Computed values

Y3Ru2In (P4/mmm), -2% biaxial strain in the (110) plane | HSE06 | D(E) averaged from about 0.2 eV below to about 0.2 eV above EF: 0.396 states/eV per atom | elastic strain energy: 8.273 meV/atom | mean in-plane stress (negative in compression): -3.302 GPa
IrCo₂Ti₆ (Immm) | r²SCAN | enthalpy of formation: -0.4 eV atom⁻¹